Simulation summary

Q: What does PBE give for TiMo2N3 (P6_3/mmc)?
A: The conventional cell volume is 119.5 Å³ and the number of formula units Z is 2.

Q: What does BEEF-vdW give for Zn4N2BrI (R-3m)?
A: The conventional cell volume (hexagonal axes) is 398.3 Å³ and the number of atoms in the cell is 24.

Task: estimate the PBEsol result for YIn3Si2 (P6/mmm).
Answer: conventional cell volume (Z = 1) 137.7 Å³

Task: estimate the PBEsol result for MgZn2N2 (P-3m1).
Answer: conventional cell volume 54.05 Å³ and number of formula units Z 1

Q: What does LDA give for Rb2PtC2 (P-3m1)?
A: The conventional cell volume (Z = 1) is 121.8 Å³.

Task: estimate the PBEsol result for YSc2Ga3N6 (P3m1).
Answer: conventional cell volume (12 atoms) 129.8 Å³

Q: What does PBEsol give for MnFePd6 (P4/mmm)?
A: The conventional cell volume is 113.4 Å³ and the number of formula units Z is 1.

Q: What does PBEsol give for TiMo6Cr (Cmmm)?
A: The conventional cell volume (16 atoms) is 236.5 Å³ and the volume per atom is 14.78 Å³.

Task: estimate the HSE06 result for CuHf3N4 (Pm-3m).
Answer: conventional cell volume 89.81 Å³ and number of formula units Z 1

Task: estimate the r2SCAN result for Nb4SiTe4 (Pbam).
Answer: conventional cell volume (36 atoms) 1010 Å³

Task: estimate the PBEsol result for CdZn5Se2Te4 (P3m1).
Answer: conventional cell volume (Z = 1) 324.1 Å³

Task: estimate the r2SCAN result for SrBiAlO4 (Cm).
Answer: conventional cell volume (Z = 2) 177.9 Å³